Formula & Functional & Remark & Unrelaxed work of separation [J/m²] & Spacing [Å] & Work function of the contact [eV] & Change of vacuum level on adding the sheet [eV] \\
\hline
PtS$_{2}$ monolayer/W(110) & r2SCAN+rVV10 & the sheet didn't stay whole & 2.524 & 2.14 & 4.905 & 0.482 \\
Sb$_{2}$Te$_{3}$ monolayer/Sb(0001) & r2SCAN+rVV10 & - & 0.364 & 2.90 & 4.18 & 0.0247 \\